Compound & Symmetry & Method & Result \\
\hline
PtTmSb & F$\bar{4}$3m & PBEsol & conventional cell volume 277.4 Å³; number of atoms in the cell 12 \\
CuMnCl6 & C2/m & r2SCAN+U+rVV10 & conventional cell volume (16 atoms) 370.1 Å³ \\